Calculated properties

r²SCAN run on CuY2KS4 in Cmcm, gap: G0W0, wavelength: 248, thickness: 500 finished: calculated Kane energy parameter of the lowest vertical band-to-band transition = 0.00 eV
r²SCAN run on Zn2La2O5 in Pnma, gap: HSE06, wavelength: 589, thickness: 500 finished: calculated Kane energy parameter of the lowest vertical band-to-band transition = 0.00 eV
r²SCAN+U run on Mg4W2O9 in C2/c finished: calculated Kane energy parameter of the lowest vertical band-to-band transition = 0.00 eV, calculated energy of the absorption threshold above the fundamental gap = 0.33 eV, optical birefringence at 589 nm = 0.183, index of refraction at 589 nm = 2.11